r²SCAN run on SrZn₂Ge₂ (I4/mmm, No. 139) finished: Vzz at the Sr nucleus = 2.17 ×10²¹ V/m², Sr-site field-gradient asymmetry parameter = 0.00, Sr quadrupolar coupling magnitude = 16.0 MHz, highest nuclear quadrupole resonance frequency of strontium = 2.67 MHz, Vzz at the Zn nucleus = -2.28 ×10²¹ V/m², Zn-site field-gradient asymmetry parameter = 0.00
GGA-PBEsol run on CeSH (P6₃/mmc, No. 194) finished: lowest ω_opt(Γ) (< 0 if imaginary) = 101.2 1/cm
HSE run on C4H16In2N2S7Sb2 (C2/c) finished: calculated band-gap energy = 3.66 eV
r²SCAN run on Rb2KScF6 (I4/m) finished: calculated band-gap energy = 7.56 eV
r²SCAN run on Ni₂CuGa (P4/mmm, No. 123) finished: absorptive part of the interband relative permittivity at 3 eV = 10, absorptive part of the interband relative permittivity at 5 eV = 8.6
r²SCAN run on lanthanum nitride (P6₃/mmc, No. 194) finished: formation energy per atom = -1.34 eV per atom; vs measured: LaN (Fm-3m): formation enthalpy = -72 kcal/mol (298 K)
r2SCAN+SOC run on CuBSe₂ (C2/m, No. 12), free carriers (electrons) (remark: The undoped crystal's own electrons and holes change the coefficient by 10 μV/K or more up to 10²¹ per cm³ at 300 K, up to 10²¹ at 600 K and up to 10²¹ at 900 K, and the second set's often at heavier doping and lower temperature too. Those values, of which some even have their sign reversed, hang on the overlap, and on giving electrons and holes the same relaxation time. r2SCAN can close a real gap) finished: absolute Seebeck coefficient S(T = 300 K) at doping level N = 1e+18 cm⁻³ = 12 μV/K, absolute Seebeck coefficient S(T = 300 K) at doping level N = 1e+19 cm⁻³ = 12 μV/K, absolute Seebeck coefficient S(T = 300 K) at doping level N = 1e+20 cm⁻³ = 11 μV/K, absolute Seebeck coefficient S(T = 300 K) at doping level N = 1e+21 cm⁻³ = -9 μV/K
r²SCAN run on MnRh₄Ir (Cmmm, No. 65) (remark: metallic, and in good metals electrons carry most of the heat) finished: Pugh's ductility index (B/G) = 1.73, vl = 5.79 km/s, transverse speed of sound = 3.30 km/s, average speed of sound = 3.67 km/s, Debye temperature = 456 K, κL,min = 1.2 W m-1 K-1
GGA-PBEsol run on CaAgCl₃ (P3̄1m, No. 162) (remark: without LO-TO splitting) finished: maximum zone-center phonon frequency (no LO-TO splitting) = 242 1/cm
r²SCAN run on HfZr3SiO10 (R3m) finished: crystal density = 6.866 g/cc, mean nearest-neighbour (NN) spacing = 2.068 Å, a = 3.580 Å, lattice constant c = 41.86 Å, average distance from the Si site to its 8 nearest neighbors = 2.022 Å
GGA-PBEsol run on CuBr₃ (R3̄m, No. 166), same cell size and shape as AgBr₃ (remark: without LO-TO splitting) finished: maximum zone-center phonon frequency (no LO-TO splitting) = 151 1/cm
r2SCAN+rVV10 run on Sr₂ZnAs₂ (Cmc2₁, No. 36) finished: average frequency weighted by the Sr partial VDOS = 118 1/cm, average frequency weighted by the Zn partial VDOS = 123 1/cm, average frequency weighted by the As partial VDOS = 143 1/cm